First-principles data

ordered Ba₀.₅Sr₀.₅CdOS in No. 156 by r2SCAN + SOC => SOC-induced valence-band spin splitting 0.00 meV, spin-orbit-induced spin splitting in the conduction band 0.00 meV
ZrAsO₄ in No. 8, mobile holes (h⁺) by HSE06 + SOC => thermoelectric power (TEP) at 300 K with doping of 1e+18 per cubic centimetre 710 μV/K, thermoelectric power (TEP) at 300 K with doping of 1e+19 per cubic centimetre 512 μV/K, thermoelectric power (TEP) at 300 K with doping of 1e+20 per cubic centimetre 315 μV/K, thermoelectric power (TEP) at 300 K with doping of 1e+21 per cubic centimetre 129 μV/K
Cu₃NbTe₃Se in No. 160, n-type conduction by r2SCAN + SOC (remark: The undoped crystal's own electrons and holes change the coefficient by 10 μV/K or more up to 10¹⁸ per cm³ at 900 K, and the second set's often at heavier doping and lower temperature too. Those values hang on the gap, and on giving electrons and holes the same relaxation time. r2SCAN usually makes a gap too narrow. HSE06 gives these bands a gap of 1.40 eV) => thermoelectric power (TEP) at 300 K with doping of 1e+18 per cubic centimetre -602 μV/K, thermoelectric power (TEP) at 300 K with doping of 1e+19 per cubic centimetre -405 μV/K, thermoelectric power (TEP) at 300 K with doping of 1e+20 per cubic centimetre -214 μV/K, thermoelectric power (TEP) at 300 K with doping of 1e+21 per cubic centimetre -67 μV/K
Mn₄Zn₃GaSi₄ in No. 38 by PET-OMat-S (machine-learned potential) => minimum optical phonon frequency ω_min at the Γ point (imaginary modes negative) 100.4 1/cm
Zr2BiAs in R3m by r2SCAN => Zr–As nearest-neighbor distance 2.67 angstrom, Zr–Bi nearest-neighbor distance 3.03 angstrom
K4ReO4 in C2/m by HSE06 => largest absolute integrated magnetization in any Re atomic sphere 0.39 μB
Sc3ZrAu4 in R-3m by r2SCAN => ΔE_f -0.75 eV per atom
LaIn3 in Pm-3m by PBE => atomic volume 27.6 Å3/atom
Co2(PO4)Cl in C2/c by r2SCAN+U => 44 component of the elastic stiffness tensor in Voigt notation 41.6 GPa, 55 component of the elastic stiffness tensor in Voigt notation 43.5 GPa, 66 component of the elastic stiffness tensor in Voigt notation 39.2 GPa, 15 component of the elastic stiffness tensor in Voigt notation -8.7 GPa, 25 component of the elastic stiffness tensor in Voigt notation -13.7 GPa, 35 component of the elastic stiffness tensor in Voigt notation -8.8 GPa
V₂Ni₃ in No. 63 by MACE-MPA-0 (machine-learned potential) => minimum optical phonon frequency ω_min at the Γ point (imaginary modes negative) 120.8 1/cm
CuSbAsO₆ in No. 15 by r2SCAN (remark: without LO-TO splitting) => maximum zone-center phonon frequency (no LO-TO splitting) 719 1/cm
PuSn₂Sb in No. 123 by r2SCAN+rVV10 => g(E_F) 0.68 per eV per atom